Calculated properties

Compound & Space group & Functional & Result \\
\hline
PtTiS$_2$Se$_2$ & P3m1 & PBE+D3(BJ) & cell volume V (6 atoms) 120.0 Å³ \\
Co$_2$Sc$_3$Ge$_3$ & Cmcm & DFT (PBEsol) & unit-cell volume (32 atoms) 509.8 Å³; volume per atom 15.93 Å³ \\